DFT results

SiO₂ (001) [P4₁2₁2] on a ScTaO₄ (010) substrate; r²SCAN+rVV10; work of separation 2.73 J/m²; shortest distance across 1.67 Å; interface dipole 2.18 eV
triclinic Nb₄O₉(O₂) (No. 1); derived from HSE06, and from the study of self-trapping (r²SCAN, with the carrier's self-interaction removed), with any spin-orbit correction; calculated band gap, with any spin-orbit shift, less the depth of the self-trapped hole's level 1.25 eV
HgRuCl6 (C2/m); r²SCAN+rVV10; mean spins with what they induce (Ru) 2 μB
monoclinic BaAgScTe₃ (No. 11), (0 0 1) facet, outermost layer Te, subsurface Te and Sc; r²SCAN+rVV10; tensile surface stress averaged over directions 1.1 N/m
monoclinic SrZnPoO₅ (No. 15); r²SCAN shifted to the HSE06 gap; calculated onset above band gap 0.28 eV; onset of direct absorption at 10 per μm 2.74 eV; direct absorption at 589 nm 0.00 per μm; efficiency of an ideal solar cell 0.5 μm thick by direct absorption 14.1 %
monoclinic ordered Ta₀.₅Nb₁.₅Se (No. 12); r²SCAN; states at Fermi level with spin-orbit coupling 0.49 per eV per atom
monoclinic Gd₄Al₄O₁₁ (No. 6), (0 1 0) facet, outermost layer a half layer of Gd₂O, subsurface 2 O; r²SCAN; empty surface states below conduction bottom 0.67 eV; tensile surface stress averaged over directions 1.6 N/m
orthorhombic Li₂B₃O₄F₃ (No. 19); r²SCAN+rVV10; shear modulus 19 GPa; Young's modulus 49 GPa
monoclinic Ag₂In₂TeSe₃ (No. 5); HSE; net magnetic moment 0.00 μB per atom
hexagonal Mn₃Sn, (101̄1) facet, outermost layer 2 Mn, subsurface MnSn; r²SCAN; work function 3.98 eV
monoclinic magnesium hexafluoroantimonate (No. 5), T/K = 300; r²SCAN+rVV10; frequency below which heat is carried (50%) 51 cm-1; frequency below which heat is carried (90%) 188 cm-1
B1 yttrium monoselenide, at 3 GPa; GGA-PBEsol (remark: without LO-TO splitting); highest zone-center phonon frequency 226 cm⁻¹
monoclinic RuOsP₄ (No. 10); r²SCAN; elastic constant (C11) 432 GPa; elastic constant (C12) 136 GPa; elastic constant (C13) 126 GPa; elastic constant (C22) 346 GPa; elastic constant (C23) 47.2 GPa; elastic constant (C33) 539 GPa
trigonal LiFeRhSi₃ (No. 164), (0001) facet; r²SCAN; work function 2.84 eV
HoSeBr (Pmmn), interstitial Al; the study of a defect in DD-RSH-CAM (with r²SCAN+rVV10's lattice and size correction) (remark: 4f levels left out); defect's deepest level by DD-RSH-CAM, from the nearer band edge 1.88 eV
orthorhombic Ir₂ZrSi (No. 63); anisotropic Eliashberg theory in r²SCAN; superconducting temperature by anisotropic Eliashberg theory in r2SCAN 0.8 K